Calculated properties

Formula & Symmetry & Method & DOS near EF (about ±0.2 eV) [states/eV per atom] & Intraband plasma frequency ωp (isotropic average) [eV] & Drude plasma frequency for light polarized in the basal plane [eV] & c-axis Drude plasma frequency [eV] & Orientation-averaged ρλ product [10⁻¹⁶ Ω m²] & Resistivity–mean free path product in the basal plane [10⁻¹⁶ Ω m²] \\
\hline
tetragonal HfNb2N3 & I4/mmm & PBEsol & 0.406 & 8.329 & 9.742 & 4.277 & 6.364 & 4.814 \\